Calculated properties

With HSE06, with r2SCAN's spin-orbit correction, we obtain for Ba6 Bi1 P3 (#31) (wavelength: 355, thickness: 2000, diameter: 50, bias: 3, gap: HSE06, bands: semilocal) a computed energy gap of the photodiode's absorbing layer of 1.26 eV.
Calculations on Na4 O4 Si1 (#2) with HSE06, without spin-orbit coupling yield a computed energy gap of the photodiode's absorbing layer of 5.04 eV.
With HSE06, with r2SCAN's spin-orbit correction, we obtain for β-GaS (#194) a computed energy gap of the photodiode's absorbing layer of 2.40 eV.